Simulation summary

| Compound | Symmetry | System | Functional | Remark | Result |
|---|---|---|---|---|---|
| orthorhombic Mn3ZnF8 | C222 | - | r2SCAN+U | - | bulk modulus B 50 GPa |
| trigonal RuFeSrO6 | P-31m | - | HSE06 | doubtful: the run may have ended in a false, metastable or unconverged electronic or spin state | net magnetization 0.33 Bohr magnetons per atom |
| rhombohedral Al3Pd4Mn | R-3m | - | r2SCAN | - | ε_2 at 0.5 eV excluding the intraband (Drude) term 57; ε_2 at 0.75 eV excluding the intraband (Drude) term 25; ε_2 at 1 eV excluding the intraband (Drude) term 14; ε_2 at 1.25 eV excluding the intraband (Drude) term 7.5; ε_2 at 1.5 eV excluding the intraband (Drude) term 5.4; ε_2 at 2 eV excluding the intraband (Drude) term 7.1 |
| SrMnPF | P4/nmm | - | r2SCAN | - | Mn 3d orbital occupancy per atom 5.6; normalized first moment of the occupied Mn 3d projected density of states about the VBM -2.89 eV; P 3p orbital occupancy per atom 4.5; normalized first moment of the occupied P 3p projected density of states about the VBM -2.77 eV; F 2p orbital occupancy per atom 5.8; normalized first moment of the occupied F 2p projected density of states about the VBM -6.13 eV |
| monoclinic VPoS2 | C2/m | - | r2SCAN+rVV10 | - | d_NN(V–S) 2.28 Å; smallest polonium–polonium separation d_min 3.04 Å |
| monoclinic BiBa6P3 | P21/m | conduction-band electrons | HSE06 with spin–orbit coupling | - | (S²σ/τ)_max at T = 300 K subject to abs(S) ≥ 100 μV/K 5.8 ×10¹⁰ W/(m K² s) |
| BaIn3Ga | I4mm | - | r2SCAN | - | mean net atomic charge of Ba from Bader analysis 1.25 e; mean net atomic charge of In from Bader analysis -0.26 e; mean net atomic charge of Ga from Bader analysis -0.46 e |
| hexagonal CuKTe | P63/mmc | - | r2SCAN+rVV10 | - | bulk modulus B 35 GPa |